Calculated properties

| compound | space group | theory | valence-band density-of-states effective mass [m₀] | effective valence band density of states (300 K) [cm^-3] | VB1–VB2 splitting [eV] |
|---|---|---|---|---|---|
| monoclinic F<sub>6</sub>Pd<sub>2</sub>Sr | C2/m, #12 | r2SCAN+rVV10 | 21 | 2.4e+21 | 0.00 |